First-principles data

## CuGdLaO4 (I4mm, #107)
DFT (PBE) results
remark: other calculations of this phase find no net moment
magnetic moment: 6.92 μB/formula unit

## MgIn2S4 (Fd-3m)
r2SCAN+rVV10 results
magnetic moment: 0.00 μB/formula unit